DFT results

Q: What does r2SCAN give for palmierite-type barium phosphate?
A: The mean on site force constant (Ba) is 104 N/m, the mean on site force constant (P) is 983 N/m and the mean on site force constant (O) is 300 N/m.